Computed values

When CoCuSb2 in P-3m1, No. 164 is calculated with r2SCAN, the interband ε2 (0.5 eV) is 48, the interband ε2 (0.75 eV) is 31, the interband ε2 (1 eV) is 27, the interband ε2 (1.25 eV) is 22, the interband ε2 (1.5 eV) is 25 and the interband ε2 (2 eV) is 20.